DFT results

Task: estimate the DFT (PBE) result for weissbergite (TlSbS2).
Answer: E_form -0.34 eV atom⁻¹